Ni₅Pd₃Ge₂Si₂ (P3m1) | DFT (r2SCAN) | unit cell volume (Z = 1): 153.9 Å³